First-principles data

crystal	symmetry	theory	cell volume (Z = 2) [Å³]
Cu3Si	Cmmm	DFT (PBEsol)	92.95